Simulation summary

crystal  space group  functional  remark  result
C16H15N3O  P-1  r2SCAN+rVV10  -  conventional cell volume (Z = 2) 649.6 Å³
CaAuAs  P$\bar{6}$m2, no. 187  mBEEF  -  conventional cell volume 68.44 Å³; number of formula units Z 1; volume per atom 22.81 Å³
SrMgMn(PO$_{4}$)$_{2}$  P$\bar{1}$, no. 2  r2SCAN+U  -  conventional cell volume (26 atoms) 314.3 Å³; volume per atom 12.09 Å³
LaAgAl$_{3}$  I4mm, no. 107  r2SCAN  -  conventional cell volume 210.8 Å³; number of atoms in the cell 10
BaCdAsF  P4/nmm, no. 129  HSE06+D3  -  conventional cell volume (8 atoms) 178.1 Å³
Li$_{5}$MgN$_{4}$  P4/m, no. 83  r2SCAN  -  conventional cell volume (10 atoms) 86.90 Å³
orthorhombic silicon disulfide  -  r2SCAN  -  conventional cell volume 318.6 Å³; number of formula units Z 4
As$_{4}$S$_{7}$  P1, no. 1  r2SCAN+D4  -  conventional cell volume (Z = 1) 330.2 Å³
Ti3AlC2  P63/mmc  r2SCAN  -  conventional cell volume 152.0 Å³; number of formula units Z 2
NbAu$_{2}$  I4/mmm, no. 139  r2SCAN  -  conventional cell volume 104.7 Å³; number of formula units Z 2
Sc$_{3}$PdCu$_{8}$  P3m1, no. 156  r2SCAN  -  conventional cell volume 169.2 Å³; number of atoms in the cell 12; volume per atom 14.10 Å³
Co2AlSi2  P-3m1  AM05  -  conventional cell volume 59.97 Å³; number of formula units Z 1
SiSn  P6$_{3}$mc, no. 186  PBEsol  -  conventional cell volume (4 atoms) 107.6 Å³
CuTh$_{2}$Te$_{6}$  P2$_{1}$/m, no. 11  r2SCAN+rVV10  -  conventional cell volume 558.9 Å³; number of atoms in the cell 18
Fr4Na3AgS4  C2/m  PBEsol  -  conventional cell volume (24 atoms) 831.5 Å³; volume per atom 34.64 Å³
MgAgAl$_{4}$  C2/m, no. 12  mBEEF  -  conventional cell volume 202.2 Å³; number of formula units Z 2
cubic perovskite potassium cadmium fluoride  -  r2SCAN  -  conventional cell volume 85.11 Å³; number of atoms in the cell 5; volume per atom 17.02 Å³
diaboleite (H$_{4}$Pb$_{2}$CuO$_{4}$Cl$_{2}$)  -  SevenNet-l3i5 (machine-learned potential)  -  conventional cell volume 199.9 Å³; number of atoms in the cell 13
TaNi$_{2}$Ir  Cmcm, no. 63  r2SCAN  -  conventional cell volume 207.8 Å³; number of atoms in the cell 16
LiMn$_{2}$Pd$_{3}$  Pmma, no. 51  r2SCAN  -  conventional cell volume 344.4 Å³; number of atoms in the cell 24
O3-NaScO$_{2}$  R$\bar{3}$m, no. 166  PBEsol  -  conventional cell volume (hexagonal axes, 12 atoms) 139.5 Å³
PbGe$_{7}$  P3m1, no. 156  PBEsol  -  conventional cell volume (8 atoms) 199.3 Å³
KHf2SbS6  P-31m  r2SCAN  -  conventional cell volume (10 atoms) 283.5 Å³; volume per atom 28.35 Å³
YCoC2  Amm2  PBE  -  conventional cell volume 96.45 Å³; number of atoms in the cell 8
α-ferric oxide  R$\bar{3}$c, no. 167  r2SCAN+U  -  conventional cell volume (hexagonal axes) 304.2 Å³; number of formula units Z 6; volume per atom 10.14 Å³
K$_{2}$Li$_{4}$Te$_{3}$  Pnma, no. 62  r2SCAN  -  conventional cell volume (36 atoms) 1004 Å³
NiAs-type AlAs  P63/mmc  GFN1-xTB (tight binding)  doubtful: it relaxed to a cell whose proportions differ from the given one's by over 8%  conventional cell volume (4 atoms) 67.01 Å³; volume per atom 16.75 Å³
CaLaNi$_{2}$Si$_{4}$  Amm2, no. 38  r2SCAN  -  conventional cell volume 278.2 Å³; number of atoms in the cell 16; volume per atom 17.38 Å³
GaSBr  Pmn2$_{1}$, no. 31  r2SCAN+D3(BJ)  -  conventional cell volume 153.3 Å³; number of atoms in the cell 6
InCl$_{2}$Br  C2/m, no. 12  HSE06+D3  -  conventional cell volume (16 atoms) 467.6 Å³; volume per atom 29.22 Å³
lithium hexafluorotitanate  P4$_{2}$/mnm, no. 136  r2SCAN  -  conventional cell volume (Z = 2) 189.7 Å³
WHfSe2Te2  P-6m2  r2SCAN+D3(BJ)  -  conventional cell volume 148.8 Å³; number of atoms in the cell 6